Calculated properties

MgIr3B4 (#63)
functional: DFT (r2SCAN)
interband ε2 (3 eV): 15
interband ε2 (5 eV): 11

Ca2SnS (#166)
functional: r2SCAN+rVV10
interband ε2 (3 eV): 4.9
interband ε2 (5 eV): 5.1

CoNi2Cu (Pmmm)
functional: DFT (r2SCAN)
interband ε2 (0.5 eV): 53
interband ε2 (0.75 eV): 49
interband ε2 (1 eV): 42
interband ε2 (1.25 eV): 38
interband ε2 (1.5 eV): 31
interband ε2 (2 eV): 19

NiPdAl2 (#123)
functional: DFT (r2SCAN)
interband ε2 (3 eV): 16
interband ε2 (5 eV): 7.5

WRh5 (#65)
functional: DFT (r2SCAN)
interband ε2 (3 eV): 26
interband ε2 (5 eV): 6.7

orthorhombic MoRuP
functional: DFT (r2SCAN)
interband ε2 (3 eV): 20
interband ε2 (5 eV): 13

TbGa (#63)
functional: DFT (r2SCAN)
interband ε2 (3 eV): 10
interband ε2 (5 eV): 12

SrY5Te6 (C2/m)
functional: r2SCAN+rVV10
interband ε2 (0.5 eV): 54
interband ε2 (0.75 eV): 11
interband ε2 (1 eV): 4.1
interband ε2 (1.25 eV): 2.6
interband ε2 (1.5 eV): 2.2
interband ε2 (2 eV): 2.2

Hf2WNi (#123)
functional: DFT (r2SCAN)
interband ε2 (3 eV): 15
interband ε2 (5 eV): 14

CaPt3 (#166)
functional: DFT (r2SCAN)
interband ε2 (3 eV): 10
interband ε2 (5 eV): 5.4

YAu2Sn (Fm-3m)
functional: DFT (r2SCAN)
interband ε2 (0.5 eV): 20
interband ε2 (0.75 eV): 24
interband ε2 (1 eV): 35
interband ε2 (1.25 eV): 52
interband ε2 (1.5 eV): 38
interband ε2 (2 eV): 12

Ti3RhIr2Ga3 (#189)
functional: DFT (r2SCAN)
interband ε2 (0.5 eV): 12
interband ε2 (0.75 eV): 18
interband ε2 (1 eV): 19
interband ε2 (1.25 eV): 25
interband ε2 (1.5 eV): 25
interband ε2 (2 eV): 33

ZrRh3Si2 (#12)
functional: DFT (r2SCAN)
interband ε2 (3 eV): 15
interband ε2 (5 eV): 8.6

Ca2CuGa2 (#12)
functional: DFT (r2SCAN)
interband ε2 (3 eV): 6.9
interband ε2 (5 eV): 5.2

ZrTe2 (#12)
functional: r2SCAN+rVV10
interband ε2 (3 eV): 17
interband ε2 (5 eV): 11

Sc4NiPt3 (Pmmm)
functional: DFT (r2SCAN)
interband ε2 (0.5 eV): 24
interband ε2 (0.75 eV): 13
interband ε2 (1 eV): 13
interband ε2 (1.25 eV): 7.6
interband ε2 (1.5 eV): 7.0
interband ε2 (2 eV): 7.2

Y2Pd6Sb3 (P-62m)
functional: DFT (r2SCAN)
interband ε2 (3 eV): 10
interband ε2 (5 eV): 5.2

CaLa2N (P-3m1)
functional: r2SCAN+rVV10
interband ε2 (3 eV): 2.8
interband ε2 (5 eV): 4.8

Sb4PTe7 (#164)
functional: r2SCAN+rVV10
interband ε2 (3 eV): 9.7
interband ε2 (5 eV): 2.3

FeCuAl2 (#225)
functional: DFT (r2SCAN)
interband ε2 (3 eV): 14
interband ε2 (5 eV): 8.4

SrRu2Zn2B (#123)
functional: DFT (r2SCAN)
interband ε2 (0.5 eV): 45
interband ε2 (0.75 eV): 47
interband ε2 (1 eV): 30
interband ε2 (1.25 eV): 15
interband ε2 (1.5 eV): 9.1
interband ε2 (2 eV): 8.0

Sc6Pd5Al (#65)
functional: DFT (r2SCAN)
interband ε2 (3 eV): 6.4
interband ε2 (5 eV): 12

LaScPd4 (#63)
functional: DFT (r2SCAN)
interband ε2 (0.5 eV): 60
interband ε2 (0.75 eV): 36
interband ε2 (1 eV): 26
interband ε2 (1.25 eV): 25
interband ε2 (1.5 eV): 19
interband ε2 (2 eV): 23

BaCo2Si2 (#139)
functional: DFT (r2SCAN)
interband ε2 (3 eV): 12
interband ε2 (5 eV): 6.2